| Crystal | Space group | Case | Theory | Remark | Result |
|---|---|---|---|---|---|
| V₂Se₃ | No. 15 | - | r2SCAN | - | energy above the convex hull 23 meV atom⁻¹; cohesive energy (E_coh) 4.37 eV per atom; total DOS at the Fermi energy 0.25 per eV per atom; unenhanced Sommerfeld coefficient γ 2.95 mJ/(mol K²); crystallographic density D_x 5.52 g/cm^3 |
| Ag3Zn12Al | P4/mmm | - | r2SCAN | - | energy above the convex hull 52 meV atom⁻¹; cohesive energy (E_coh) 1.85 eV per atom; total DOS at the Fermi energy 0.30 per eV per atom; unenhanced Sommerfeld coefficient γ 11.4 mJ/(mol K²); crystallographic density D_x 7.94 g/cm^3 |
| Mg₃NiO₄ | No. 221 | - | r2SCAN+U, quasi-harmonic to first order, at constant pressure, with the electrons' part, if any | - | heat capacity at constant pressure at 300 K (r2SCAN+U) 153.6 J/(mol K) |
| Sc₂RuZn₂ | No. 139 | - | r2SCAN | - | energy above the convex hull 44 meV atom⁻¹; cohesive energy (E_coh) 3.92 eV per atom; total DOS at the Fermi energy 0.28 per eV per atom; unenhanced Sommerfeld coefficient γ 3.35 mJ/(mol K²); crystallographic density D_x 6.30 g/cm^3 |
| Ba₆Mg₇F₂₆ | No. 71 | - | r2SCAN | - | molar heat capacity at constant volume at 50 K 176 J/(mol K); molar heat capacity at constant volume at 100 K 421 J/(mol K); molar heat capacity at constant volume at 200 K 714 J/(mol K); molar heat capacity at constant volume at 298 K 835 J/(mol K); molar heat capacity at constant volume at 600 K 932 J/(mol K); molar heat capacity at constant volume at 1000 K 959 J/(mol K) |
| Y₃PbC | No. 221 | - | r2SCAN | - | energy above the convex hull 0.0 meV atom⁻¹; cohesive energy (E_coh) 5.28 eV per atom; total DOS at the Fermi energy 0.45 per eV per atom; unenhanced Sommerfeld coefficient γ 5.30 mJ/(mol K²); crystallographic density D_x 6.82 g/cm^3; ΔH_f (incl. SOC) -0.720 eV per atom |
| Ba3Au4Sn2 | C2/m | - | r2SCAN | - | energy above the convex hull 59 meV atom⁻¹; cohesive energy (E_coh) 3.68 eV per atom; total DOS at the Fermi energy 0.63 per eV per atom; unenhanced Sommerfeld coefficient γ 13.41 mJ/(mol K²); crystallographic density D_x 8.59 g/cm^3; ΔH_f (incl. SOC) -0.751 eV per atom |
| PtSn₂Nb₂S₁₀ | No. 164 | - | PBEsol+DMFT | - | Sommerfeld parameter γ 15.00 mJ/(mol K²) |
| HfV₂F₈ | No. 12 | - | r2SCAN+U | - | molar heat capacity at constant volume at 50 K 44 J/(mol K); molar heat capacity at constant volume at 100 K 111 J/(mol K); molar heat capacity at constant volume at 200 K 195 J/(mol K); molar heat capacity at constant volume at 298 K 230 J/(mol K); molar heat capacity at constant volume at 600 K 262 J/(mol K); molar heat capacity at constant volume at 1000 K 270 J/(mol K) |
| NiPd2Zn3 | P-3m1 | - | r2SCAN | - | energy above the convex hull 44 meV atom⁻¹; cohesive energy (E_coh) 3.32 eV per atom; total DOS at the Fermi energy 0.49 per eV per atom; unenhanced Sommerfeld coefficient γ 6.96 mJ/(mol K²); crystallographic density D_x 9.79 g/cm^3 |
| MnVF₄ | No. 10 | - | harmonic phonons (r2SCAN+U, with PBEsol+U's Born charges) | - | r2SCAN+U top-to-bottom frequency ratio of the first phonon gap (1 if gapless) 1; zero-point energy (r2SCAN+U) 49.6 meV atom⁻¹; vibrational entropy at 298 K (r2SCAN+U) 144.0 J/(mol K); harmonic lattice specific heat at T = 298 K at the r²SCAN+U level 128.4 J/(mol K) |
| TiTaNb2N4 | P4mm | - | PBEsol+DMFT | doubtful: differences from other cells or methods may come from unequal k-meshes, smearings or other settings | Sommerfeld parameter γ 9.144 mJ/(mol K²) |
| Na₂Li₂NbO₄ | No. 13 | - | r2SCAN+rVV10, harmonic | - | ω_upper/ω_lower of the lowest phonon gap (r2SCAN, 1 if none) 1.05; zero-point energy (ZPE) calculated with r2SCAN 60.7 meV atom⁻¹; phonon entropy at 298 K calculated with r2SCAN 180.9 J/(mol K) |
| Co₂Ni₅Cu₂ | No. 12 | - | r2SCAN | - | energy above the convex hull 51 meV atom⁻¹; cohesive energy (E_coh) 4.46 eV per atom; total DOS at the Fermi energy 0.79 per eV per atom; unenhanced Sommerfeld coefficient γ 16.65 mJ/(mol K²); crystallographic density D_x 9.24 g/cm^3 |
| Cr₄Al₁₁ | No. 2 | at 4 GPa | PBEsol+DMFT | - | Sommerfeld parameter γ 35.02 mJ/(mol K²) |
| Ca₃Au₄In | No. 166 | - | r2SCAN | - | energy above the convex hull 56 meV atom⁻¹; cohesive energy (E_coh) 3.53 eV per atom; total DOS at the Fermi energy 0.40 per eV per atom; unenhanced Sommerfeld coefficient γ 7.52 mJ/(mol K²); crystallographic density D_x 9.44 g/cm^3; ΔH_f (incl. SOC) -0.733 eV per atom |
| PaNbO₅ | No. 57 | element: O | r2SCAN, harmonic | - | ω_upper/ω_lower of the lowest phonon gap (r2SCAN, 1 if none) 1; zero-point energy (ZPE) calculated with r2SCAN 62.9 meV atom⁻¹; phonon entropy at 298 K calculated with r2SCAN 149.1 J/(mol K); oxygen phonon band centre ω_av (r2SCAN) 392 cm⁻¹; O-sublattice mean force constant at the r2SCAN level 192 N/m; single-axis r.m.s. atomic displacement √⟨u²⟩ of O at T = 0 K (r2SCAN meta-GGA) 0.0614 angstrom |
| Co₃Ir | No. 65 | - | r2SCAN | - | energy above the convex hull 39 meV atom⁻¹; cohesive energy (E_coh) 5.29 eV per atom; total DOS at the Fermi energy 0.83 per eV per atom; unenhanced Sommerfeld coefficient γ 7.84 mJ/(mol K²); crystallographic density D_x 12.7 g/cm^3; ΔH_f (incl. SOC) 0.035 eV per atom |
| TiHf | Pmma | - | PBEsol+DMFT | - | Sommerfeld parameter γ 4.888 mJ/(mol K²) |
| ordered Mg₀.₅Zn₂.₅Ni₂ | No. 123 | - | r2SCAN | - | energy above the convex hull 56 meV atom⁻¹; cohesive energy (E_coh) 2.97 eV per atom; total DOS at the Fermi energy 0.41 per eV per atom; unenhanced Sommerfeld coefficient γ 4.85 mJ/(mol K²); crystallographic density D_x 7.73 g/cm^3 |
| ScTi₄In₅ | No. 123 | - | r2SCAN | - | energy above the convex hull 11 meV atom⁻¹; cohesive energy (E_coh) 3.79 eV per atom; total DOS at the Fermi energy 0.50 per eV per atom; unenhanced Sommerfeld coefficient γ 11.8 mJ/(mol K²); crystallographic density D_x 6.82 g/cm^3 |
| RhSn | No. 221 | - | PBEsol+DMFT | - | Sommerfeld parameter γ 3.724 mJ/(mol K²) |
| Y₆AgIn₅ | No. 65 | - | r2SCAN | - | energy above the convex hull 13 meV atom⁻¹; cohesive energy (E_coh) 3.87 eV per atom; total DOS at the Fermi energy 0.58 per eV per atom; unenhanced Sommerfeld coefficient γ 16.3 mJ/(mol K²); crystallographic density D_x 6.43 g/cm^3 |
| TiFe₄In | No. 216 | +2.4% biaxial strain in the (111) plane | PBEsol+DMFT | - | Sommerfeld parameter γ 72.96 mJ/(mol K²) |